First-principles data

| Formula | Space group | Method | Result |
|---|---|---|---|
| Ca2MgGaN | P4/mmm | DFT-r2SCAN | field gradient Vzz (Ca) -6.81 ×10²¹ V/m²; quadrupole coupling size (Ca) 6.72 MHz; highest NQR line (Ca) 1.44 MHz; field gradient Vzz (Mg) -5.16 ×10²¹ V/m²; field gradient's asymmetry (Mg) 0.00 |
| CeNbO4 | C2/c | r²SCAN+U | field gradient Vzz (Nb) -10.7 ×10²¹ V/m²; field gradient's asymmetry (Nb) 0.27; quadrupole coupling size (Nb) 82.9 MHz; highest NQR line (Nb) 13.7 MHz |